Hg2ZnS3 (space group Cmc21)
functional: the Wannier-Mott model (on r²SCAN's masses and permittivity)
remark: by the Wannier-Mott model
calculated Eb of the optical-gap exciton: 0.01 eV